Calculated properties

Ti2TaRu6Al3 in P-3m1, No. 164, neutral ruthenium vacancy defect (next to 4 Al and 4 Ti), pure-element reservoirs, 36-atom supercell by LDA (remark: doubtful: it includes the strain energy of another functional's geometry) → formation enthalpy 2.58 eV
Ba2ScZrO6 in Fm-3m, No. 225, neutral barium interstitial, pure-element reservoirs, 30-atom supercell by GGA-PBEsol → formation enthalpy 2.00 eV
potassium monosilicide (KSi) in P-43n, No. 218, neutral potassium vacancy defect, 8e site (0.17, 0.17, 0.17), under K-rich conditions by r²SCAN → formation enthalpy 1.39 eV
Ta5NbC6 in P-3m1, No. 164, neutral boron interstitial, pure-element reservoirs, 48-atom supercell by optB88-vdW (remark: doubtful: it includes the strain energy of another functional's geometry) → formation enthalpy 3.68 eV
Cr2S3Se in P3m1, neutral Se-on-Cr antisite (next to 3 S and 3 Se), 24-atom cell, from the pure elements by vdW-DF-C09 (remark: doubtful: it includes the strain energy of another functional's geometry) → formation enthalpy 5.47 eV
AgCr2Te4 in Fd-3m, No. 227, neutral silver vacancy defect, Ag-rich by r2SCAN+rVV10 → formation enthalpy 0.68 eV
Ti2ZnAl3 in P63/mmc, No. 194, neutral zinc-on-titanium antisite defect, pure-element reservoirs, 36-atom supercell by vdW-DF2 (remark: doubtful: it includes the strain energy of another functional's geometry) → formation enthalpy 1.55 eV
In9SnBi2 in P4/mmm, neutral In vacancy (site 4 of 4), 24-atom cell, from the pure elements by HSE (remark: doubtful: it includes the strain energy of another functional's geometry) → formation enthalpy 0.11 eV
Cd5ZnSe5Te in P3, No. 143, neutral tellurium-on-cadmium antisite defect (site 2 of 3), pure-element reservoirs, 36-atom supercell by r²SCAN → formation enthalpy 3.06 eV
CdHgZnTe3 in P3m1, No. 156, neutral tellurium vacancy defect (site 6 of 6), pure-element reservoirs, 36-atom supercell by PET-MAD-S 1.6 (machine-learned potential) → formation enthalpy 2.41 eV
ordered Ga0.25Al0.75N in Cc, No. 9, neutral aluminum vacancy defect (site 2 of 3), pure-element reservoirs, 32-atom supercell by GGA-PBEsol (remark: doubtful: the cell isn't fully relaxed) → formation enthalpy 9.21 eV
FeCoSn4 in I422, No. 97, neutral cobalt vacancy defect, pure-element reservoirs, 24-atom supercell by HSE (remark: doubtful: it includes the strain energy of another functional's geometry) → formation enthalpy 0.58 eV
Ba3SbBO3 in P63/mmc, No. 194, neutral antimony vacancy defect, Sb-rich by r2SCAN+rVV10 → formation enthalpy 4.53 eV
ordered Ta7W0.5Mo0.5 in P4/mmm, No. 123, neutral tantalum vacancy defect (site 2 of 5), pure-element reservoirs, 32-atom supercell by PET-OMAD-S (machine-learned potential) → formation enthalpy 2.73 eV
Zn2GaO2N in Cmc21, No. 36, neutral zinc vacancy defect, Zn-rich by r²SCAN → formation enthalpy 5.30 eV
LiInRh4O8 in F-43m, No. 216, neutral hydrogen interstitial, pure-element reservoirs, 28-atom supercell by r²SCAN → formation enthalpy 1.14 eV